First-principles data

ReP<sub>2</sub>O<sub>7</sub> (P-1, no. 2) by HSE06 -> theoretical band gap 3.3 eV